As1 Ca3 P1 (space group R-3) by r²SCAN+rVV10 -> calculated Kane energy E_P of the lowest direct interband transition 2.75 eV, calculated blueshift of the optical absorption onset from the electronic band gap 0.09 eV
Mo1 S3 Te1 W1 (space group P-6m2), arsenic substituting for sulfur (site 1 of 3), substituted fraction x = 1/18 by PBE+D3(BJ) -> a 3.230 Å, c-axis lattice parameter 24.93 Å, average distance from the dopant site to its 3 nearest neighbors 2.540 Å, lattice volume change on a per-atom basis -0.353 %
Cu1 Ir1 (space group P4/mmm) by r2SCAN (remark: doubtful: it includes the strain energy of another functional's geometry) -> enthalpy of formation 0.27 eV/atom
RbScTa2O7 (space group I-4m2) by r2SCAN -> magnetic moment per atom 0.00 Bohr magnetons per atom
K1 N3 (space group R-3m) by AM05 -> electron effective mass 1.13 m_0
Ni1 Sc3 Si3 W2 (space group Amm2) by PBE -> enthalpy of formation -0.54 eV/atom
O3-NaTiS2 by r2SCAN -> enthalpy of formation -1.60 eV/atom
HfZrN2 (space group P-1), Pb substituting for Zr, 1 in 8 by r2SCAN -> a 3.243 Å, b 5.614 Å, c-axis lattice parameter 5.670 Å, average distance from the dopant site to its 6 nearest neighbors 2.486 Å, lattice volume change on a per-atom basis 2.699 %
O4 Si1 Zn2 (space group I-42d), biaxially strained by +0.75% in the (001) plane by r2SCAN (remark: doubtful) -> hole effective mass m_h* harmonically averaged over directions 2.740 m_0
double perovskite Cs2AgInF6 (space group Fm-3m) by r2SCAN (remark: without LO-TO splitting) -> ω_max(Γ) 492 cm-1
Cs1 F6 Pa1 (space group P63/mmc) by r2SCAN -> volumetric mass density 2.98 g/cm³, energy relative to competing phases 33 meV per atom, E_coh 5.38 eV/atom
Cu3Au-type TaIr3 by PBEsol -> bulk modulus B 357 GPa
Gd6InSn (space group Fm-3m) by PBE -> mean atomic volume 29.2 Å³/atom
Au3NbTe4 (space group P-43m), temperature: 300, bands: hse06, carriers: electrons, doping: 19 by strained cells' stresses (r²SCAN) -> AMSET input longitudinal modulus 54 GPa
Ba1 O3 Sb1 (space group Fm-3m) by r²SCANh -> enthalpy of formation -2.19 eV/atom
Ag1 In1 Te1 (space group Pnma) by r2SCAN -> volumetric mass density 6.96 g/cm³, energy relative to competing phases 172 meV per atom, E_coh 2.66 eV/atom
Cd3 Mg1 O4 (space group P3m1) by r2SCAN (remark: doubtful: it includes the strain energy of another functional's geometry) -> mixing energy relative to CdO and MgO in the P63mc structure 42.80 meV per atom
C1 Hf1 N1 Nb1 (space group P4/mmm) by r2SCAN -> D(E) averaged from about 0.2 eV below to about 0.2 eV above E_F 0.352 states/eV per atom, average electron speed at the Fermi level 8.002 10⁵ m/s, isotropic shear modulus μ (Hill approximation) 188.0 GPa, E_VRH 464.2 GPa, elastic stiffness constant C11 558.0 GPa, elastic stiffness constant C12 214.2 GPa
K4CrSe2Cl3 (space group R-3m) by r²SCAN+rVV10 -> enthalpy of formation -1.78 eV/atom
Ca1 Cu1 O2 (space group P4/mmm) by PW91 -> D(E) averaged from about 0.2 eV below to about 0.2 eV above E_F 0.174 states/eV per atom, average electron speed at the Fermi level 6.733 10⁵ m/s
Ag1 N1 O3 (space group R-3c) by PBEsol (remark: doubtful) -> electron effective mass 2.08 m_0
Nb2TaC3 (space group P-3m1) by PBEsol (remark: without LO-TO splitting) -> ω_max(Γ) 662 cm-1
Hf1 Ru1 Sb1 Tc1 (space group P4/nmm) by r²SCAN+rVV10 -> enthalpy of formation -0.55 eV/atom
Al2BAs3 (space group I-4m2), -1.5% biaxial strain in the (110) plane by LDA -> mean atomic volume 18.9 Å³/atom
Ba2 Cr1 Np1 O6 (space group Fm-3m) by PBEsol -> magnetic moment per atom 0.00 Bohr magnetons per atom
cubic KTaO3, under an applied pressure of 10 GPa by PBEsol -> frequency of the lowest Γ-point optical mode (negative values denote imaginary frequencies) 129.1 cm-1
Fe4 Li3 P4 (space group P4mm) by r2SCAN -> mean atomic volume 15.2 Å³/atom
half-Heusler ZrIrAs by r2SCAN -> mean atomic volume 19.1 Å³/atom
In1 Pt1 (space group P6/mmm) by phonons alone in PBEsol, at 300 K -> electronic mean free path ℓ at T = 300 K 24.6 nm
fluorite-type AuGa2 by WC -> frequency of the lowest Γ-point optical mode (negative values denote imaginary frequencies) 146.3 cm-1
Se2 Th1 (space group P21/m) by rev-vdW-DF2 -> calculated bandgap energy 0.25 eV
Br4 Ca1 Cs2 (space group I4/mmm) by r²SCAN+rVV10 -> magnetic moment per atom 0.00 Bohr magnetons per atom